K8As2Te [Immm, No. 71]
functional: r²SCAN+rVV10
total magnetic moment per formula unit: 0.00 μ_B